{"compound": "LaMn12", "space_group": "#139", "method": "MACE-MPA-0 (machine-learned potential)", "bulk modulus K [GPa]": 128}